Calculated properties

According to r2SCAN+rVV10, Na8SnSb4 in Fd-3m has a conduction-band effective mass of 0.23 m0. According to HLE17, wurtzite AlN in P63mc (+1.12% shear strain between [11-20] and [1-100]) has a conduction-band effective mass of 0.33 m0. At the mBJ level, half-Heusler ZrIrSb shows a conduction-band effective mass of 0.42 m0. At the DFT-r2SCAN level, LaGdV2O8 in I-4m2 shows a conduction-band effective mass of 1.20 m0. At the r2SCAN+rVV10 level, C4H12O14P2Zn in P-1 shows a conduction-band effective mass of 3.10 m0. According to AM05, Rb₂NaZrOF₅ in I4mm, #107 (remark: doubtful) has a conduction-band effective mass of 6.36 m0. At the r2SCAN+rVV10 level, CdSnSbP in Cc, #9 shows a conduction-band effective mass of 0.04 m0. At the r2SCAN+rVV10 level, TlBeBr₃ in C2/m, #12 shows a conduction-band effective mass of 0.52 m0. According to DFT-PBEsol, ordered Mg₀.₅Cd₀.₅GeP₂ in I4̄, #82 (remark: doubtful) has a conduction-band effective mass of 0.17 m0. At the DFT-r2SCAN level, tetragonal Aurivillius-phase barium bismuth titanate shows a conduction-band effective mass of 1.00 m0. According to AK13, titanite-type CaSi2O5 in C2/c has a conduction-band effective mass of 0.56 m0. At the r2SCAN+rVV10 level, Cs2Ca3Cl8 in C2/m shows a conduction-band effective mass of 0.53 m0. At the DFT (LDA) level, Ba₂La₂O₂S₃ in C2/m, #12 shows a conduction-band effective mass of 0.70 m0. According to r2SCAN+rVV10, C₁₁H₁₈O₄ in P2₁, #4 has a conduction-band effective mass of 9.20 m0. At the DFT (LDA) level, Cs₂LiFeCl₆ in Fm3̄m, #225 (remark: not the ground state) shows a conduction-band effective mass of 2.85 m0. At the DFT-r2SCAN level, Mg₅MnSe₆ in C2/m, #12 shows a conduction-band effective mass of 0.32 m0. According to AK13, LiCaScF6 in P-6 (remark: doubtful) has a conduction-band effective mass of 6.25 m0. According to r2SCAN+D3(BJ), C₁₀H₄Cl₅NO₂S in P1̄, #2 (-3% strain along the [001] axis, no transverse cell relaxation) (remark: doubtful) has a conduction-band effective mass of 4.04 m0. According to r2SCAN+U+rVV10, RbMgFe₂Br₈ in P1, #1 has a conduction-band effective mass of 12.00 m0. According to r2SCAN+rVV10, C₁₁H₂₀N₂O₂ in Pc, #7 has a conduction-band effective mass of 7.80 m0. According to r2SCAN+D3(BJ)-ATM, KNaTeBr₂Cl₄ in C2, #5 has a conduction-band effective mass of 1.05 m0. At the DFT-PBEsol level, spinel zinc gallate in Fd3̄m, #227 shows a conduction-band effective mass of 0.24 m0. According to r2SCAN+rVV10, Cs2SnIBr3 in I4mm has a conduction-band effective mass of 0.27 m0. According to GLLB-SC, Hf₅SnN₈ in F4̄3m, #216 has a conduction-band effective mass of 0.41 m0.